Simulation summary

At the r2SCAN level, Ba₃Sb₂P₄ (P1̄, triclinic) shows a cell volume V (18 atoms) of 562.3 Å³.

At the HSE06 level, Zn₂PdTa₃ (P4/mmm, tetragonal) shows a cell volume V of 95.86 Å³ and a number of formula units Z of 1.

At the vdW-DF-C09 level, gold(I) chloride (AuCl) (P4₂/ncm, tetragonal) shows a cell volume V (Z = 4) of 187.9 Å³.

At the r²SCAN+rVV10 level, zinc blende boron antimonide shows a cell volume V (8 atoms) of 143.4 Å³.